La4RhIr2 intermetallic in C2/m, No. 12; DFT (r2SCAN); energy above hull (E_hull): 11 meV per atom; cohesive energy Ec: 5.81 eV atom⁻¹; electronic density of states at the Fermi level N(EF): 0.58 per eV per atom; unrenormalized Sommerfeld coefficient γ0: 9.59 mJ/(mol K²); D_calc: 8.64 g/cm3; SOC-corrected formation energy: -0.725 eV atom⁻¹